| Crystal | Symmetry | System | Method | Remark | Result |
|---|---|---|---|---|---|
| Ia-3 holmium oxide (110) with a Pnma yttrium orthoaluminate (001) overlayer | - | - | r2SCAN+rVV10 with HSE06 band edges | 4f levels left out | valence offset (film less substrate) -0.244 eV; conduction offset (film less substrate) 1.58 eV |
| Mg<sub>4</sub>CuGa | C2/c | - | r2SCAN | - | volume 19.3 Å³ per atom |
| Rb<sub>2</sub>PuO<sub>2</sub>Cl<sub>4</sub> | C2/m | - | r2SCAN+U | - | mean Bader charge (Rb) 0.89 e; mean Bader charge (Pu) 2.60 e; mean Bader charge (O) -0.77 e; mean Bader charge (Cl) -0.71 e |
| Ca5Ag2Sn5 | C2/m | - | r2SCAN | - | wavelength (dip in reflectance) 720 nm; reflectance (dip in reflectance) 39 % |
| Ni<sub>2</sub>PtSi | I4/mcm | - | r2SCAN | - | width of hyperbolic range 0.00 eV; mean interband ε2 from 800 to 2500 nm 44 |
| Ag2InAlTe4 | I-4 | interstitial H, in the growth that favours it most | r2SCAN+rVV10 with HSE06 band edges | - | formation energy with Fermi level at valence band top (charge +1) 1.10 eV; formation energy with Fermi level at valence band top (charge -1) 2.64 eV; formation energy with Fermi level at valence band top (charge -2) 5.06 eV |
| Mg<sub>2</sub>MnIrO<sub>6</sub> | R3 | - | r2SCAN+U | - | density 6.44 g/cm³ |
| ordered PdIn<sub>0.75</sub>Ga<sub>0.25</sub> | R3 | - | r2SCAN | - | interband ε2 (3 eV) 12; interband ε2 (5 eV) 6.3 |
| CH4As2Te | P21/c | - | r2SCAN+D3(BJ) | without LO-TO splitting | top optical phonon 2197 cm⁻¹ |
| AgAl<sub>2</sub>O(BO<sub>3</sub>)<sub>2</sub> | C2 | - | r2SCAN | - | energy above hull 108 meV/atom; cohesive energy 5.92 eV/atom; density 3.20 g/cm³ |
| Sc<sub>3</sub>MoO<sub>6</sub> | R-3 | - | r2SCAN+U | - | elastic constant (C15) 4.0 GPa |
| KAlSbH | R3m | +2% biaxial strain in the (0001) plane, other dimensions held | WC | - | energy relative to the unstrained cell 5.448 meV/atom; mean in-plane stress, positive in tension 1.631 GPa |
| CdZn<sub>4</sub>SSe<sub>4</sub> (100) surface | I-4m2 | 4.0 Å film | HSE06 | - | surface ionization energy 6.19 eV |
| CoPtAs | F-43m | - | rSCAN | - | calculated band gap 0.00 eV |
| cubic perovskite SrNbO<sub>3</sub> (100) surface | - | terminated by SrO over NbO<sub>2</sub> and, on the other side, terminated by NbO<sub>2</sub> over SrO | r2SCAN | - | mean surface energy 1.31 J/m²; mean tensile surface stress averaged over directions 1.8 N/m |
| MgSnTeO<sub>6</sub> | P321 | at 600 K | r2SCAN | - | frequency below which heat is carried in 100 nm grains (50%) 74 cm-1; frequency below which heat is carried in 100 nm grains (90%) 171 cm-1 |
| CaCu<sub>2</sub>O<sub>3</sub> | Pmmn | - | PBEsol+U | - | highest polar longitudinal frequency 647 cm-1 |
| Ni<sub>6</sub>AlGe | P4/mmm | - | r2SCAN | - | log moment slope with log volume 1.30; hydrostatic bulk modulus 208 GPa |
| CaBi<sub>2</sub>O<sub>4</sub> | Cm | - | r2SCAN + spin-orbit coupling | - | valence spin splitting 16 meV; conduction spin splitting 160 meV; conduction spin splitting coefficient α 0.49 eV Å |
| Ti2CTe | R3m | - | r2SCAN | - | mean Bader basin volume (Ti) 9.8 Å³; mean Bader basin volume (C) 14.7 Å³; mean Bader basin volume (Te) 26.2 Å³ |
| film of R-3m Bi<sub>4</sub>Se<sub>3</sub>(0001) on Pnma yttrium scandate (110) | - | - | r2SCAN+rVV10 | - | shortest distance across 2.64 Å; interface dipole 0.64 eV |
| BaPtSi<sub>3</sub> (001) surface | I4mm | terminated by half a layer of Ba over Si and, on the other side, terminated by half a layer of Ba over Pt | r2SCAN | - | mean surface energy 0.96 J/m²; mean tensile surface stress averaged over directions 0.4 N/m |
| TiGe<sub>2</sub>O<sub>6</sub> | C2/c | vanadium atom occupying a Ti lattice site | r2SCAN with HSE06 band edges | further charges may be stable | zero phonon line (hole capture at charge 0) 2.71 eV; relaxation energy (hole capture at charge 0) 1.13 eV; mean phonon energy (hole capture at charge 0) 63 meV; emission peak if radiative (hole capture at charge 0) 1.57 eV; emission width at 300 K (hole capture at charge 0) 0.69 eV |
| Ba<sub>2</sub>LaTaO<sub>6</sub> | P2<sub>1</sub>/c | K atom occupying a Ba lattice site | HSE06 | - | transition level above valence band (+1/-1) 0.91 eV; transition level below conduction band (+1/-1) 4.18 eV |
| (Al<sub>2</sub>O<sub>3</sub>)<sub>0.65</sub>(Na<sub>2</sub>O)<sub>0.35</sub> glass | - | - | r2SCAN | a learned potential made the glass | static dielectric constant 7.218 |
| ordered CdSe<sub>0.25</sub>S<sub>0.75</sub> | Pmn2<sub>1</sub> | electron transport | r2SCAN + spin-orbit coupling | - | highest power factor over relaxation time (300 K) 1.5 ×10¹⁰ W/(m K² s); highest power factor over relaxation time (600 K) 4.2 ×10¹⁰ W/(m K² s); highest power factor over relaxation time (900 K) 7.5 ×10¹⁰ W/(m K² s) |
| Sr<sub>2</sub>Bi<sub>2</sub>O<sub>5</sub> | P2<sub>1</sub>/m | - | r2SCAN | - | rms displacement at 298 K (Sr, a) 0.103 Å; rms displacement at 298 K (Sr, b) 0.084 Å; rms displacement at 298 K (Sr, c) 0.087 Å; rms displacement at 298 K (Bi, a) 0.096 Å; rms displacement at 298 K (Bi, b) 0.092 Å; rms displacement at 298 K (Bi, c) 0.090 Å |
| zinc telluride (001) contacted by tantalum | - | - | r2SCAN with HSE06 band edges | this method failed a lab check: a barrier's change between two contacts on one III–V crystal; this method failed a lab check: a barrier's change between two nitrides or other such compounds on Si or Ge | electron barrier 1.33 eV; hole barrier 0.633 eV |
| Be<sub>22</sub>Al<sub>3</sub>Si<sub>24</sub>P<sub>47</sub> | P2 | - | LAK | - | volume 17.2 Å³ per atom |
| Ca<sub>2</sub>AlF<sub>8</sub> | C2/m | +3% shear strain between [100] and [010] | SevenNet-0 (machine-learned potential) | without LO-TO splitting | top optical phonon 544 cm⁻¹ |
| Nb<sub>12</sub>Sn<sub>3</sub>As | Pmmm | - | r2SCAN | - | electrons per atom (filled shells, Nb 4d) 4.3; band centre from the Fermi level (filled shells, Nb 4d) -1.80 eV; electrons per atom (filled shells, Sn 5s) 1.2; band centre from the Fermi level (filled shells, Sn 5s) -8.34 eV; electrons per atom (filled shells, Sn 5p) 2.8; band centre from the Fermi level (filled shells, Sn 5p) -3.15 eV |
| Sc<sub>2</sub>Ir<sub>5</sub>GeSi<sub>2</sub> | P4/mbm | - | r2SCAN | - | nearest neighbours (Ir–Si) 2.39 Å; nearest neighbours (Sc–Si) 2.65 Å; nearest neighbours (Ir–Ge) 2.68 Å |